## VWO₅ (P4/n)
r²SCAN+U+rVV10 results
max. atomic moment: 0.69 μB
μ_0M_s: 0.00 T
ferromagnetic stabilization energy relative to the lowest competing magnetic order: -5 meV per magnetic atom

## Sr₃In₉Sn₂ (Immm)
r2SCAN results
wavelength of the reflectance dip: 620 nm
reflectance at the local minimum of the reflection spectrum: 62 %

## RbNaVTe₃ (Cmcm)
r²SCAN+rVV10 results
rubidium electric field gradient (Vzz): -2.57 ×10²¹ V/m²
EFG asymmetry parameter η at the Rb site: 0.70
magnitude of the Rb quadrupole coupling constant: 8.30 MHz
max. NQR freq. (Rb): 4.48 MHz
sodium electric field gradient (Vzz): 0.46 ×10²¹ V/m²
EFG asymmetry parameter η at the Na site: 0.44

## SiSeS (P2₁/c)
r²SCAN+rVV10 results
silicon phonon band centre: 381 1/cm
selenium phonon band centre: 147 1/cm
sulfur phonon band centre: 259 1/cm

## Hf₂ZrNiPd₃As₄ (Pm)
r2SCAN results
Pd 4d PDOS per atom integrated over occupied states: 9.2
barycentre of the filled part of the Pd 4d band referenced to the Fermi energy: -3.93 eV
As 4s PDOS per atom integrated over occupied states: 1.5
barycentre of the filled part of the As 4s band referenced to the Fermi energy: -12.16 eV
As 4p PDOS per atom integrated over occupied states: 3.7
barycentre of the filled part of the As 4p band referenced to the Fermi energy: -4.29 eV

## monoclinic Cu2SiS3 (Cc)
r²SCAN shifted to the HSE06 gap results
zero-frequency electronic refractive index: 2.67
high-frequency relative permittivity: 7.15
index of refraction at 589 nm: 2.90
static electronic birefringence: 0.041
birefringence at 589 nm: 0.115
E_onset (direct absorption, α = 1/μm): 2.58 eV

## Y₂Ti₃MnAl₄C₂ (Fmmm)
PBEsol results
remark: not the ground state; without LO-TO splitting
maximum zone-center phonon frequency (no LO-TO splitting): 668 1/cm

## BeGaBO₄ (I4̄)
r2SCAN results
G: 99 GPa
elastic modulus: 249 GPa

## VNbMoP₃ (R3)
HSE06 results
min. optical phonon freq. at Γ (imag. as negative): 210.7 1/cm

## BaAg₂SbCl₈ (P1̄)
r²SCAN+rVV10 results
silver electric field gradient (Vzz): -5.67 ×10²¹ V/m²
EFG asymmetry parameter η at the Ag site: 0.78
barium electric field gradient (Vzz): -11.3 ×10²¹ V/m²
EFG asymmetry parameter η at the Ba site: 0.77
magnitude of the Ba quadrupole coupling constant: 64.7 MHz
max. NQR freq. (Ba): 35.4 MHz

## PdO₂ (P4₂/mnm)
HSE06 results
calculated smallest direct gap: 0.52 eV

## Ir₂Rh (Immm), (0 0 1) surface plane, thickness t = 16.2 Å
optB86b-vdW results
E_vac − EF: 5.09 eV

## orthorhombic PdSn
r2SCAN results
crystal density: 9.60 g cm⁻³
formation energy with respect to competing phases: -45 meV per atom
energy of cohesion: 4.19 eV atom⁻¹
D(EF): 0.25 per eV per atom

## NaSr3BiO6 (R-3c)
r2SCAN results
magnitude of the Sr quadrupole coupling constant: 33.7 MHz
max. NQR freq. (Sr): 5.59 MHz
bismuth electric field gradient (Vzz): 0.40 ×10²¹ V/m²
EFG asymmetry parameter η at the Bi site: 0.00
magnitude of the Bi quadrupole coupling constant: 4.08 MHz
max. NQR freq. (Bi): 0.680 MHz

## NiPS3 (R-3), neutral P vacancy, P-rich
r²SCAN+rVV10 results
defect formation energy: 2.27 eV

## Y₂(SO₄)₃ (R3̄c)
GW (G0W0@r²SCAN) results
calculated energy gap: 9.43 eV